{"compound": "Co6BGe2", "space_group": "P-62m", "method": "DFT (PBEsol)", "conventional cell volume [Å³]": 93.33, "number of formula units Z": 1, "volume per atom [Å³]": 10.37}
{"compound": "Li2Mn2O3", "space_group": "R-3m, #166", "method": "r2SCAN+U", "conventional cell volume (hexagonal axes) [Å³]": 203.1, "number of atoms in the cell": 21, "volume per atom [Å³]": 9.670}
{"compound": "Tl2WBr6", "space_group": "I4/m, #87", "method": "DFT (PBEsol)", "conventional cell volume [Å³]": 523.2, "number of formula units Z": 2}
{"compound": "Sc2BAlN4", "space_group": "R3m, #160", "method": "PET-MAD-S 1.6 (machine-learned potential)", "conventional cell volume (hexagonal axes) [Å³]": 219.1, "number of formula units Z": 3}
{"compound": "Ta2V4CN2", "space_group": "C2, #5", "method": "DFT (PBEsol)", "conventional cell volume (18 atoms) [Å³]": 204.1}
{"compound": "Zr3Zn5", "space_group": "Cmcm, #63", "method": "DFT (r2SCAN)", "conventional cell volume [Å³]": 557.1, "number of atoms in the cell": 32, "volume per atom [Å³]": 17.41}
{"compound": "zinc-blende ZnS", "method": "DFT (PBEsol)", "conventional cell volume [Å³]": 153.3, "number of formula units Z": 4}
{"compound": "Ti8Mo2NiPt", "space_group": "I4/mmm, #139", "method": "r2SCAN+rVV10", "conventional cell volume [Å³]": 373.0, "number of atoms in the cell": 24}
{"compound": "CaLaNi4Si2", "space_group": "P-6m2", "method": "DFT (r2SCAN)", "conventional cell volume [Å³]": 136.6, "number of atoms in the cell": 8, "volume per atom [Å³]": 17.08}
{"compound": "w-indium nitride", "method": "MACE-MPA-0 (machine-learned potential)", "conventional cell volume (Z = 2) [Å³]": 64.68}
{"compound": "WCr3", "space_group": "Fm-3m, #225", "method": "DFT (r2SCAN)", "conventional cell volume [Å³]": 213.9, "number of formula units Z": 4}
{"compound": "Zn5S2Se3", "space_group": "I-4m2", "method": "DFT-LDA", "conventional cell volume [Å³]": 410.6, "number of atoms in the cell": 20, "volume per atom [Å³]": 20.53}
{"compound": "AlGaS2F2", "space_group": "Pm, #6", "method": "HSE06+D3", "conventional cell volume [Å³]": 116.3, "number of formula units Z": 1, "volume per atom [Å³]": 19.38}
{"compound": "Na2MgSnTe4", "space_group": "I-42m, #121", "method": "r2SCAN+rVV10", "conventional cell volume [Å³]": 489.4, "number of formula units Z": 2, "volume per atom [Å³]": 30.59}
{"compound": "Mn5Ge2Si", "space_group": "Cmcm", "method": "DFT (r2SCAN)", "conventional cell volume (Z = 4) [Å³]": 431.7, "volume per atom [Å³]": 13.49}
{"compound": "Ca2S3O3", "space_group": "C2, #5", "method": "DFT-LDA", "conventional cell volume [Å³]": 261.4, "number of atoms in the cell": 16, "volume per atom [Å³]": 16.34}
{"compound": "RuO(NO3)2", "space_group": "P-421m, #113", "method": "r2SCAN+rVV10", "conventional cell volume [Å³]": 245.2, "number of formula units Z": 2}
{"compound": "Y2PtAu", "space_group": "P4/mmm, #123", "method": "hybrid DFT (HSE06)", "conventional cell volume [Å³]": 88.61, "number of formula units Z": 1}
{"compound": "Cs2MgI2Cl2", "space_group": "I4/mmm, #139", "method": "HISS", "conventional cell volume (Z = 2) [Å³]": 520.6}
{"compound": "Ba3Fe2O5Te", "space_group": "P4/mmm, #123", "method": "DFT (PBEsol)", "conventional cell volume [Å³]": 192.6, "number of atoms in the cell": 11}
{"compound": "Ti2CdSi", "space_group": "Pmmm", "method": "DFT (r2SCAN)", "conventional cell volume (Z = 1) [Å³]": 65.57}
{"compound": "PuSn", "space_group": "Fm-3m", "method": "DFT (r2SCAN)", "remark": "not the ground state", "conventional cell volume [Å³]": 258.1, "number of formula units Z": 4}
{"compound": "Y3Au2Zn2Si4", "space_group": "Immm, #71", "method": "DFT (r2SCAN)", "conventional cell volume [Å³]": 418.2, "number of formula units Z": 2}
{"compound": "AgGaSe2 (AGSe)", "space_group": "R-3m, #166", "method": "DFT (r2SCAN)", "conventional cell volume (hexagonal axes, 12 atoms) [Å³]": 286.9, "volume per atom [Å³]": 23.91}
{"compound": "bcc sodium", "method": "revTPSS", "conventional cell volume (2 atoms) [Å³]": 71.91}
{"compound": "Nb5C4N", "space_group": "P-6m2, #187", "method": "DFT (r2SCAN)", "conventional cell volume (Z = 1) [Å³]": 111.6}
{"compound": "HfNbZr2Ti2N6", "space_group": "Amm2, #38", "method": "RPBE", "conventional cell volume (24 atoms) [Å³]": 271.4}
{"compound": "LuOCl (lutetium oxychloride)", "space_group": "R-3m, #166", "method": "DFT (r2SCAN)", "conventional cell volume (hexagonal axes) [Å³]": 342.0, "number of atoms in the cell": 18}
{"compound": "RbTl2RuF8", "space_group": "P2/m", "method": "DFT (r2SCAN)", "conventional cell volume (12 atoms) [Å³]": 242.9}
{"compound": "NaIn2UBr8", "space_group": "P2/m, #10", "method": "r2SCAN+rVV10", "conventional cell volume [Å³]": 399.0, "number of formula units Z": 1}
{"compound": "NaCl-type yttrium monosulfide", "method": "hybrid DFT (HSE06)", "conventional cell volume (8 atoms) [Å³]": 166.8}
{"compound": "AgScTi2Te6", "space_group": "P-31m", "method": "DFT (r2SCAN)", "conventional cell volume (Z = 1) [Å³]": 278.5, "volume per atom [Å³]": 27.85}